formula; space group; system; functional; remark; result
C14H20MnN2O10; P-1; -; r2SCAN+rVV10; -; K_0 21 GPa
monoclinic Sr₂PdAl₂ (100) surface; C2/c, #15; -; r2SCAN; -; WF 2.26 eV
a-(TiO₂)₀.₅₀₃(Nb₂O₅)₀.₁₇(SiO₂)₀.₃₂₇; -; -; r2SCAN+rVV10; a learned potential made the glass; mass density ρ_m 3.63 g/cm^3
AuGa8; I4/mmm; -; r2SCAN; -; DOS at E_F 0.36 per eV per atom
rhombohedral yttrium(III) formate (Y(HCO₂)₃); R3m, #160; -; r2SCAN; -; "modulus of elasticity in shear 37.8 GPa; Young's modulus 99.7 GPa; transverse contraction ratio 0.32; crystallographic density D_x 3.03 g/cm^3; bulk modulus (K) 90.7 GPa; elastic anisotropy (universal index) 0.32"
orthorhombic silver tetrathiophosphate (Ag₃PS₄); Pmn2₁, #31; Ag vacancy, Wyckoff site 4b, x = 0.22, y = 0.3, z = 0.45, growth conditions minimizing the defect formation energy; r2SCAN with HSE06 band edges; -; defect formation energy at mid-gap -0.30 eV
Ag3In; I4/mmm; -; r2SCAN; -; "first-neighbor distance r(Ag–Ag) 2.96 angstrom; closest Ag–In contact distance 2.96 angstrom"
orthorhombic TaPtS₅; Cmcm, #63; -; r2SCAN+rVV10; -; "ε_1 at 633 nm 7.4; ε″(633 nm) 7.5"
monoclinic Cu₂HgSnSeS₃; Cm, #8; Mg substituting for Cu; r2SCAN with HSE06 band edges; further charges may be stable; "(+1/0) charge transition level above the VBM 0.61 eV; donor ionization energy (+1/0) 0.01 eV"
cubic KAg₃HfSe₄; P-43m, #215; -; PBEsol; -; "single-crystal elastic constant C44 0.52 GPa; VRH Poisson's ratio 0.455"
cubic TaWCr₂; Fm-3m, #225; -; r2SCAN; -; "ω_p 6.18 eV; √⟨v_F²⟩ 6.00 ×10⁵ m/s; ρ·λ 8.19 ×10⁻¹⁶ Ω m²"
tetragonal RhPt₃; P4/mmm, #123; -; r2SCAN; -; atomic volume 15.0 Å3/atom
P63mc InN(10-10) on Fddd Ag2SeO4(001); -; -; r2SCAN+rVV10 with HSE06 band edges; -; "valence band step from Ag₂SeO₄ to InN -0.39 eV; conduction band step from Ag₂SeO₄ to InN -1.74 eV"
orthorhombic Hg₂CdTe₃; Imm2, #44; -; r2SCAN+rVV10; -; "crystallographic density D_x 7.15 g/cm^3; energy above the convex hull of competing phases 4 meV per atom; energy of cohesion 2.00 eV atom⁻¹"
SrCa2Pt7B2; R-3m; -; r2SCAN; -; "absolute value of the nuclear quadrupole coupling constant of calcium 0.097 MHz; position of the highest-frequency peak in the calcium NQR spectrum 0.021 MHz; η_Q(B) 0.00"
Ca5TeSe4; I4/m; at 600 K; r2SCAN+rVV10; -; "κ_L along a 3.8 W/(m·K); b-axis lattice thermal conductivity 3.8 W/(m·K); lattice part of the thermal conductivity along c 4.3 W/(m·K)"
monoclinic NiFe(PO₄)₂; P2₁/m, #11; -; r2SCAN+U; -; "m*_h,b 2.2 m₀; hole effective mass at 4° from the c axis 2.2 m₀; hole effective mass at 4° from the a* axis 11 m₀"
NaZnPO4; P21/c; interstitial Na, in the growth that favours it most; r2SCAN with HSE06 band edges; further charges may be stable; "energy of formation for net charge +1 with the electron chemical potential at the VBM -3.49 eV; energy of formation for net charge 0 with the electron chemical potential at the VBM 1.60 eV"
CuScS2; P3m1; electrons; HSE06 + spin-orbit coupling; -; "Seebeck coefficient (1e+18 cm⁻³ doping, 600 K) -689 μV/K; Seebeck coefficient (1e+19 cm⁻³ doping, 600 K) -492 μV/K; Seebeck coefficient (1e+20 cm⁻³ doping, 600 K) -297 μV/K; Seebeck coefficient (1e+21 cm⁻³ doping, 600 K) -132 μV/K"
triclinic InSnSe₃; P-1, #2; -; r2SCAN + spin-orbit coupling; The undoped crystal's own electrons and holes change the coefficient by 10 μV/K or more up to 10²¹ per cm³ at 300 K, up to 10²¹ at 600 K and up to 10²¹ at 900 K, and the second set's often at heavier doping and lower temperature too. Those values, of which some even have their sign reversed, hang on the overlap, and on giving electrons and holes the same relaxation time. r2SCAN can close a real gap. HSE06 gives these bands no gap; "smallest principal value of intrinsic σ/τ at 300 K 35 ×10¹⁸ per Ω m s; smallest principal value of intrinsic σ/τ at 600 K 34 ×10¹⁸ per Ω m s; smallest principal value of intrinsic σ/τ at 900 K 34 ×10¹⁸ per Ω m s"
CrSb2; C2/c; -; r2SCAN; -; "principal EFG component V_zz at the Cr site 1.53 ×10²¹ V/m²; η_Q(Cr) 0.81; absolute value of the nuclear quadrupole coupling constant of chromium 5.53 MHz; position of the highest-frequency peak in the chromium NQR spectrum 3.06 MHz; principal EFG component V_zz at the Sb site -28.5 ×10²¹ V/m²; η_Q(Sb) 0.88"
tetragonal Sm₂Pd₂Cd; P4/mbm, #127; -; r2SCAN; -; "bare Drude plasma energy 3.81 eV; minimum unscreened plasma energy over polarizations 3.58 eV; ħω of the lowest plasmon 10.96 eV; plasmonic quality factor −ε_1/ε_2 at 633 nm 0.23; α_s (opaque sample) 40 %; luminous transmittance of a 10 nm thick film 33 %"
orthorhombic Sc₆IrAu₅; Cmmm, #65; -; r2SCAN; -; "lightness in the CIE L*a*b* color space 67; CIE 1976 a* coordinate 14; CIELAB b* 16; C* (CIELAB color) 21"
4H-tin(IV) sulfide; -; Ga substituting for Sn, at the chemical potential limit most favorable to the defect; r2SCAN+rVV10 with HSE06 band edges; -; "energy of formation for net charge +1 with the electron chemical potential at the VBM 1.08 eV; energy of formation for net charge 0 with the electron chemical potential at the VBM 1.47 eV; energy of formation for net charge -1 with the electron chemical potential at the VBM 2.23 eV"